Computed values

SnTi3O8 (P3m1)
functional: PET-MAD-S 1.6 (machine-learned potential)
unit cell volume: 303.4 Å³
number of formula units Z: 1

Mg2GeSiN4 (#7)
functional: LDA
cell volume (16 atoms): 175.4 Å³

MgCdZnO3 (#156)
functional: PET-OMat-S (machine-learned potential)
volume of the unit cell (6 atoms): 66.80 Å³

rutile manganese(II) fluoride (#136)
functional: r2SCANh
cell volume: 77.88 Å³
number of formula units Z: 2

Nb3TiC4 (Cmmm)
functional: HSE06
conventional cell volume (16 atoms): 172.5 Å³

Ca3Zn (#62)
functional: PBEsol
unit cell volume: 525.0 Å³
number of formula units Z: 4

MgCdAs4 (F222)
functional: r2SCAN+rVV10
unit cell volume: 585.4 Å³
number of atoms in the cell: 24

BaPb3O4 (I4mm)
functional: MACE-MPA-0 (machine-learned potential)
volume of the conventional unit cell: 377.5 Å³
number of formula units Z: 2
volume per atom: 23.60 Å³

Ga2Al2BP5 (#160)
functional: r²SCAN
cell volume (hexagonal axes): 561.2 Å³
number of atoms in the cell: 30

InAlGe (#194)
functional: PBE
remark: doubtful: it relaxed to a cell whose proportions differ from the given one's by over 8%
cell volume: 144.1 Å³
number of atoms in the cell: 6
volume per atom: 24.01 Å³

TaVSe5 (I4mm)
functional: PBEsol
volume of the conventional unit cell (14 atoms): 506.6 Å³

Ge2Pb3ZnO6 (#99)
functional: r2SCAN+rVV10
unit cell volume (Z = 1): 201.2 Å³
volume per atom: 16.77 Å³

Ni3V2O8 (Cmce)
functional: r2SCAN+rVV10
volume of the unit cell: 541.8 Å³
number of atoms in the cell: 52

Ra2AgO4 (#139)
functional: r²SCAN
volume of the unit cell: 240.1 Å³
number of formula units Z: 2
volume per atom: 17.15 Å³

C10H16ClNO4 (#11)
functional: r2SCAN+rVV10
unit cell volume: 561.9 Å³
number of formula units Z: 2

HZO (#123)
functional: LDA
volume of the unit cell: 63.01 Å³
number of atoms in the cell: 6